GaAuSSe (space group Cm), on the lattice of InGaSSe by HSE06+D3(BJ) → calculated energy band gap 0.00 eV
MoZrCa2O6 (space group P2_1/c) by DFT-HSE06 → high-frequency dielectric constant 4.75, real part of the refractive index 2.18, optical birefringence 0.052, sub-bandgap reflectance 0.138, electronic polarizability α_e 16.5 Å³ per formula unit
C6H14Cl4N4 (space group Pnnm) by r2SCAN+rVV10 → electron effective mass along [001] 7.2 m0, b-axis electron effective mass 17 m0, electron m* (∥ a) 26 m0
C13H14N2O3S (space group P-1) by r2SCAN+rVV10 → E_form -0.22 eV per atom
Bi5ZnSr8 (space group I-4), neutral Zn on the Bi site (site 1 of 2), 28-atom cell by DFT-r2SCAN → average outward displacement of the defect's nearest neighbors 0.115 angstrom, maximum change in position of a host atom 0.144 angstrom
Y3LaO6 (space group C2), native La interstitial by DFT-HSE06 → charge-state transition level (+3/+2) referenced to the VBM 3.78 eV, charge-state transition level (+3/+2) under the CBM 1.41 eV, charge-state transition level (+2/+1) referenced to the VBM 4.32 eV, charge-state transition level (+2/+1) under the CBM 0.87 eV, charge-state transition level (+1/0) referenced to the VBM 4.41 eV, donor ionization energy (+1/0) 0.78 eV
ZnFeP2O7 (space group P-1), at 300 K by r2SCAN+U → phonon frequency at 50% of cumulative κ_lat (grain size 100 nm) 84 cm^-1, phonon frequency at 90% of cumulative κ_lat (grain size 100 nm) 284 cm^-1
OsEu2CaO6 (space group P2_1/c) by DFT-HSE06 → calculated energy band gap 0.16 eV
Ta2Al4C5 (space group R-3m) by DFT-r2SCAN → K_0 223 GPa
HfNb2Mo8 (space group C2/m), (100) surface, 7.8 Å film by rev-vdW-DF2 → electronic DOS in a window of about ±0.2 eV centered on the Fermi energy 1.025 states/eV per atom
C11H13ClN2O2 (space group P2_1), O-site F, site 2a at 0.41 0.21 0.93, in equilibrium with the phases into which the crystal would decompose by r2SCAN+rVV10 with HSE06 band edges → defect formation energy at mid-gap 2.73 eV
Pt2Ni9Ge (space group P4/mmm) by DFT-r2SCAN → total DOS at the Fermi energy calculated with SOC 1.08 per eV per atom
Bi2AgF11 (space group Ibam) by DFT-r2SCAN → F 2p electron count per atom (filled states) 5.6, centroid of the occupied F 2p PDOS (E_F = 0) -3.04 eV
Mn4Co3 (space group R-3), neutral Mn-on-Co antisite, 28-atom cell by DFT-r2SCAN → electronic DOS in a window of about ±0.4 eV centered on the Fermi energy 0.801 states/eV per atom, spin polarization ratio near the Fermi energy 49.13 %, net μ_spin per cell 68.91 Bohr magnetons, maximum spin magnetic moment on a single atom 3.647 Bohr magnetons
HgGeS (space group P3m1), electrons by HSE06 with spin–orbit coupling → Seebeck coefficient at 600 K and a carrier concentration of 1e+18 cm⁻³ -514 uV/K, Seebeck coefficient at 600 K and a carrier concentration of 1e+19 cm⁻³ -318 uV/K, Seebeck coefficient at 600 K and a carrier concentration of 1e+20 cm⁻³ -139 uV/K, Seebeck coefficient at 600 K and a carrier concentration of 1e+21 cm⁻³ -46 uV/K
VWTe4 (space group Cmm2) by vdW-DF (remark: doubtful: it includes the strain energy of another functional's geometry) → E_form 0.00 eV per atom